Calculated properties

According to Boltzmann equation in r²SCAN+U, with Cr's mass set to 27, Al3CrO6 (space group R3) (temperature: 300, mass of: Cr, mass: 27.0) (remark: without scattering by spins) has a Tr(κ_ph)/3 at T = 300 K from the phonon Boltzmann equation at the r2SCAN+U level, with one atomic species assigned a different mass of 31.76 W/(m·K), a lattice thermal conductivity along the most conductive direction at 300 K from the Boltzmann transport equation (r2SCAN+U, atomic mass of one element changed) of 32.58 W/(m·K), a smallest principal value of the lattice thermal conductivity tensor at 300 K from the Boltzmann transport equation with r²SCAN+U and a modified mass for one element of 31.35 W/(m·K), a lattice thermal conductivity anisotropy ratio κ_max/κ_min at 300 K (BTE, r2SCAN+U, one element's mass changed) of 1.04, an average κ_L without isotope scattering at 300 K (r2SCAN+U BTE, one element's mass changed) of 31.83 W/(m·K) and a lattice thermal conductivity along the a axis at 300 K from the Boltzmann transport equation using r²SCAN+U, with the mass of one element altered of 31.35 W/(m·K).